{"formula": "SiSn", "sg": "P63/mmc", "xc": "rSCAN", "remark": "doubtful: it includes the strain energy of another functional's geometry", "ΔE (vs. Pmma phase) [meV atom⁻¹]": 342.2}